Formula	Space group	Method	Result
Ag6BrF7	R3	DFT-r2SCAN	valence-band hole effective mass within the ab plane 1.5 m_0; effective hole mass along the crystallographic c axis 8.9 m_0
monoclinic MgZnNi4O8	C2/m	r2SCAN+U	b-axis hole mass m_h,b 0.84 m_0; valence-band hole effective mass at an angle of 7° to the reciprocal axis c* 5.5 m_0; hole effective mass m_h* at 7° from [100] 23 m_0
monoclinic NaCuF5	C2/c	DFT-r2SCAN	effective hole mass along the crystallographic c axis 0.30 m_0; b-axis hole mass m_h,b 10 m_0
orthorhombic NaYb2F7	Cmm2	DFT-r2SCAN	effective hole mass along the crystallographic c axis 5.8 m_0
rhombohedral Cs2LiGa3F12	R-3m	DFT-r2SCAN	valence-band hole effective mass within the ab plane 14 m_0; effective hole mass along the crystallographic c axis 7.2 m_0
monoclinic BaAg2SiTe2Se2	C2	r2SCAN+rVV10	b-axis hole mass m_h,b 0.28 m_0; hole mass 4° off the c-axis 0.29 m_0; effective mass of holes at 4° to the bc-plane normal 0.44 m_0
orthorhombic ScAsTe	Pnma	DFT-r2SCAN	hole eff. mass (a direction) 0.24 m_0; b-axis hole mass m_h,b 0.35 m_0; effective hole mass along the crystallographic c axis 1.5 m_0
monoclinic tristrontium uranate	P21/c	DFT-r2SCAN	hole effective mass m_h* at 8° from [100] 2.2 m_0; b-axis hole mass m_h,b 2.3 m_0; valence-band hole effective mass at an angle of 8° to the reciprocal axis c* 6.5 m_0
In6MoO12	R-3	DFT-r2SCAN	valence-band hole effective mass within the ab plane 7.6 m_0; effective hole mass along the crystallographic c axis 5.8 m_0
monoclinic sodium hexathiohypodiphosphate	C2/m	DFT-r2SCAN	b-axis hole mass m_h,b 0.76 m_0; effective mass of holes at 24° to the bc-plane normal 3.5 m_0; hole mass 24° off the c-axis 7.4 m_0
monoclinic GdIn3S6	P21/m	DFT-r2SCAN	hole mass 7° off the c-axis 1.0 m_0; b-axis hole mass m_h,b 1.0 m_0; effective mass of holes at 7° to the bc-plane normal 7.2 m_0
rhombohedral Ba2SrReO6	R-3	DFT-r2SCAN	valence-band hole effective mass within the ab plane 3.0 m_0; effective hole mass along the crystallographic c axis 2.4 m_0
monoclinic Tl2Pb2USe6	C2/m	r2SCAN+rVV10	b-axis hole mass m_h,b 1.0 m_0; hole effective mass m_h* at 12° to the [10−1] axis 1.4 m_0; hole effective mass m_h* at 9° to the [101] axis 4.8 m_0
monoclinic K2Ce(NO3)6	P21/c	DFT-r2SCAN	b-axis hole mass m_h,b 32 m_0
Al2UO6	C2/m	DFT-r2SCAN	b-axis hole mass m_h,b 0.92 m_0; hole mass 2° off the c-axis 3.3 m_0; effective mass of holes at 2° to the bc-plane normal 7.2 m_0
trigonal TlGdMo2O8	P-3m1	DFT-r2SCAN	valence-band hole effective mass within the ab plane 9.3 m_0; effective hole mass along the crystallographic c axis 0.90 m_0
YbGeBr4	P2/m	r2SCAN+rVV10	b-axis hole mass m_h,b 11 m_0
monoclinic C6H8Cl2N4	C2/c	r2SCAN+rVV10	effective hole mass along the crystallographic c axis 1.4 m_0; b-axis hole mass m_h,b 2.0 m_0; effective hole mass m_h along the reciprocal axis a* 38 m_0
C12H15BN2	P21/m	r2SCAN+rVV10	b-axis hole mass m_h,b 1.4 m_0; hole eff. mass (a direction) 4.3 m_0; effective hole mass along the ab-plane normal 12 m_0
Zr2ON2	P1	DFT-r2SCAN	hole effective mass m_h* at 5° to the [110] axis 0.90 m_0; hole effective mass m_h* at 5° to the [101] axis 1.5 m_0; hole effective mass m_h* at 5° to the [011] axis 8.1 m_0
orthorhombic Na2PtTe2	Cmc21	r2SCAN+rVV10	effective hole mass along the crystallographic c axis 0.56 m_0; b-axis hole mass m_h,b 1.3 m_0; hole eff. mass (a direction) 1.5 m_0
monoclinic Rb2ZnPH	P21/m	r2SCAN+rVV10	b-axis hole mass m_h,b 0.75 m_0; effective hole mass along the crystallographic c axis 7.9 m_0; effective hole mass m_h along the reciprocal axis a* 23 m_0
monoclinic RbVS2	C2/c	r2SCAN+rVV10	b-axis hole mass m_h,b 1.2 m_0; hole effective mass m_h* at 3° from [100] 20 m_0